First-principles data

Sn$_3$Hf$_3$N$_8$ (No. 174) / PET-OMAD-S (machine-learned potential) / cell volume (14 atoms) 233.0 Å³
IrPbRbH$_6$ (No. 156) / PBEsol / cell volume 125.1 Å³ / number of atoms in the cell 9 / volume per atom 13.90 Å³